| Formula | Space group | System | Method | Remark | Result | experiment |
|---|---|---|---|---|---|---|
| Hf2S | P63/mmc, #194 | - | r²SCAN | - | colour CIELAB (L*) 76; colour CIELAB (a*) 1; colour CIELAB (b*) 3; colour CIELAB (C*) 3 | - |
| AgF6Ni | P21/c, #14 | - | r2SCAN+U | - | highest phonon frequency 598 cm-1; highest longitudinal phonon frequency at gamma 598 cm-1; mean phonon frequency 282 cm-1; Debye temperature of the mean phonon frequency 540 K; widest phonon gap 27 cm-1; zero point energy 52.4 meV/atom | - |
| ZrTi2O6 | Cm | - | r²SCAN | signs depend on the cell's orientation | second-harmonic coefficient (d11) -8.03 pm/V; second-harmonic coefficient (d32) -7.54 pm/V; second-harmonic coefficient (d33) -2.83 pm/V; second-harmonic coefficient (d12) -1.03 pm/V; second-harmonic coefficient (d13) 0.50 pm/V; second-harmonic coefficient (d31) -0.27 pm/V | - |
| FePd4PtP | P4/mmm | - | r²SCAN | - | states at the Fermi level 0.27 per eV per atom | - |
| pseudowollastonite-type SrGeO3 | C2/c | (11-1) surface, ending in O over GeO, O and 2 Sr | r²SCAN | - | filled surface states above valence top 0.74 eV; tensile surface stress averaged over directions -0.1 N/m | - |
| HfSSe3Sn | P3m1, #156 | pressure: 2 GPa | PET-OMat-S+D3(BJ) (machine-learned potential) | - | volume 23.0 Å³/atom | - |
| AsSbSnSr2 | P21/m, #11 | - | HSE | - | calculated least direct gap 1.07 eV; calculated band gap with spin-orbit coupling 0.66 eV; calculated least direct gap with spin-orbit coupling 1.03 eV | - |
| AlAs8Ga7 | F-43m, #216 | magnesium substitutional on aluminum, growth conditions giving the lowest defect formation energy | r2SCAN with HSE06 band edges | - | formation energy with Fermi level in mid gap 0.40 eV | - |
| La3VO7 | Cm | - | r²SCAN | - | magnetic moment 0.00 μB/atom | - |
| film of PbPd on a-Al2O3 | - | - | r²SCAN | a learned potential made the glass | work function of the parted electrode 3.96 eV; unrelaxed work of separation 0.239 J/m² | - |
| BeCsO4P | Pnma, #62 | valence-band holes | r2SCAN + SOC | - | Seebeck coefficient at 600 K (doping 1e+18 per cm³) 714 μV/K; Seebeck coefficient at 600 K (doping 1e+19 per cm³) 516 μV/K; Seebeck coefficient at 600 K (doping 1e+20 per cm³) 318 μV/K; Seebeck coefficient at 600 K (doping 1e+21 per cm³) 125 μV/K | - |
| Bi4Ti3O12 | Pc | Pb on Bi's site, site 2a at 0.45 0.25 0.74 | HSE | - | transition level above valence band (+1/-1) 1.06 eV; transition level below conduction band (+1/-1) 2.77 eV | - |
| Co4Ga3Ge | P4/mmm, #123 | - | OFR2 | - | magnetic moment 0.23 μB/atom | - |
| Br8H2TlU | P-1, #2 | - | r2SCAN+rVV10 | - | sizes of spin moments (with spin-orbit coupling, U) 1.09 μB; net spin moment (with spin-orbit coupling) 0.94 μB per formula unit | - |
| BaBrCaP | R-3m, #166 | - | LDA | - | volume 30.9 Å³/atom | - |
| Bi2CaO6Ru | C2, #5 | - | r²SCAN | - | electron density of states mass 1.3 m_e; effective density of conduction states at 300 K 3.6e+19 per cm³; distance to the next conduction band of its spin 0.04 eV; hole mass 7.4 m_e; hole density of states mass 13 m_e; effective density of valence states at 300 K 1.2e+21 per cm³ | - |
| Ir5MoZr6 | Cmmm, #65 | 193Ir Mössbauer resonance | r²SCAN | - | mean isomer shift against Ir metal 1.54 mm/s | - |
| TcCl4 | Pbca | - | r2SCAN+rVV10 | - | bulk modulus 16 GPa | - |
| NaHg2GaCl4 | P1 | - | r2SCAN+rVV10 | - | formation energy -1.17 eV/atom | - |
| fergusonite LuNbO4 | C2/c | - | r²SCAN | - | lowest optical phonon at the zone centre (negative if imaginary) 113.5 cm⁻¹; mean lattice thermal conductivity at 300 K 4.908 W/(m K); mean lattice thermal conductivity at 300 K with a single isotope of each element 4.910 W/(m K) | - |
| CoGe2 | Cmce, #64 | +2% [100] uniaxial strain | r²SCAN | - | calculated band gap 0.00 eV | unstrained CoGe2 (phase not stated): band gap 0 eV (metallic, no gap) |
| B3GdO6 | Ibam, #72 | - | r²SCAN | the magnetic order is undecided | largest atomic moment 6.90 μB; magnetisation 0.00 T; lead of parallel spins over the best other order 0.0 meV per magnetic atom | - |
| MnO7P2 | P21/c, #14 | - | r2SCAN+U | - | energy above hull 0.0 meV/atom; density 3.29 g/cm³ | - |
| β-CrO4Sr2 | - | - | r2SCAN+U | - | electron density of states mass 17 m_e; effective density of conduction states at 300 K 1.8e+21 per cm³; distance to the next conduction band of its spin 0.00 eV; hole mass 16 m_e; hole density of states mass 13 m_e; effective density of valence states at 300 K 1.1e+21 per cm³ | - |